Compound, Space group, Functional, Remark, Formation enthalpy [eV/atom], expt.
Ge4SnSTe2Se2, C2/m, r²SCAN, -, -0.10, -
ThPt2Se4, P4/mnc, r²SCAN, -, -0.97, -
Cr2AlC MAX phase, P63/mmc, WC, doubtful: it includes the strain energy of another functional's geometry, -0.22, -
Al2Cu2SO3, Pm, r²SCAN, -, -1.74, -
Ta5Se4, I4/m, SCAN+rVV10, doubtful: it includes the strain energy of another functional's geometry, -0.49, -
WNbCN, I4_1md, GGA-PBEsol, -, -0.42, -
CdP2, P2_1/c, r²SCAN, -, -0.19, -
InMn, P6/mmm, LAK, doubtful: it includes the strain energy of another functional's geometry, 0.01, -
Cu6MgGe, Amm2, r²SCAN, -, 0.00, -
BiIrMg3, Pmma, r²SCAN, -, -0.26, -
Sr2AgLi2NaS4, Cm, r2SCAN+rVV10, doubtful: it includes the strain energy of another functional's geometry, -1.66, -
AuGaO2, P63/mmc, r2SCAN+rVV10, -, -1.38, -
CaPS3, R-3, rVV10, -, -1.16, -
TlCsCl4, P2_1/c, r2SCAN+rVV10, -, -1.44, -
Ba2Mg7H18, P-1, r²SCAN, -, -0.39, -
RuSc2C2, P4/mbm, r²SCAN, -, -0.51, -
CuNi2Se3, P21/m, r2SCAN+rVV10, -, -0.19, -
PbSrCl2I2, P-1, r2SCAN+rVV10, -, -1.87, -
Cr2EuRbO8, C2/m, r²SCAN, -, -2.25, -
GeScSbTe4, Cm, rev-vdW-DF2, -, -0.48, -
InSeO3Cl, Pnma, r2SCAN+rVV10, -, -1.28, -
V2IrN, R3m, r²SCAN, -, -0.93, -
Pb5TeO8, P2_1/c, r²SCAN, -, -1.27, -
AgCo2Al3, P4/mmm, LAK, -, -0.23, -
PuBa3Te4, Cmmm, r2SCAN+rVV10, -, -1.90, -
CoGa2S4, P-3m1, HSE, doubtful: it includes the strain energy of another functional's geometry, -0.70, -
BaCaSn2Sb4, Pm, r²SCAN, -, -0.57, -
Co4ZrP2, P4_2/mnm, PET-OMat-S (machine-learned potential), -, -0.77, -
Ca2SiO4, P21/m, r²SCAN, -, -3.29, "Ca2SiO4 (phase not stated): formation enthalpy = -2307.5 kJ/mol (single crystal, 298 K)"
Pd3O8, R-3, HSE, -, 0.08, -
LiNi4Si, Cmmm, r²SCAN, -, -0.27, -
ZrCr2MgTe5, P6_3mc, r2SCAN+rVV10, -, -0.67, -